Formula, Symmetry, Theory, Remark, Mixing energy relative to Au and Ag in the Fm-3m structure [meV atom⁻¹]
L12 AgAu3, Pm-3m, SCAN, doubtful: it includes the strain energy of another functional's geometry, -67.98
AgAu, P4/mmm, EAM (force field), -, 1.003